Calculations on ReSr$_3$O$_6$ (P2$_1$/c) with HSE06 yield a largest absolute integrated magnetization in any Re atomic sphere of 0.44 μB.

Calculations on O3-type CrNaO$_2$ with HSE06 yield a largest absolute integrated magnetization in any Cr atomic sphere of 2.48 μB.

With HSE06, we obtain for Rb2CuAuF6 (I4/mmm) a largest absolute integrated magnetization in any Cu atomic sphere of 0.79 μB and a largest absolute integrated magnetization in any Au atomic sphere of 0.56 μB.

Calculations on SnFe$_3$Li$_2$O$_8$ (Cc) with HSE06 yield a largest absolute integrated magnetization in any Fe atomic sphere of 4.03 μB and a largest absolute integrated magnetization in any O atomic sphere of 0.24 μB.

Calculations on C$_4$H$_{12}$Br$_4$CuN$_2$ (C2/c) with HSE06 yield a largest absolute integrated magnetization in any Cu atomic sphere of 0.61 μB.

Calculations on Ca6La2Mn7CrO24 (P-1) with HSE06 yield a largest absolute integrated magnetization in any Mn atomic sphere of 2.89 μB and a largest absolute integrated magnetization in any Cr atomic sphere of 2.38 μB.

With HSE06, we obtain for CeK$_2$RbF$_8$ (I$\bar{4}$m2) a largest absolute integrated magnetization in any F atomic sphere of 0.14 μB.

Calculations on PtCuO$_3$ (Cmmm) with HSE06 yield a largest absolute integrated magnetization in any Cu atomic sphere of 0.77 μB.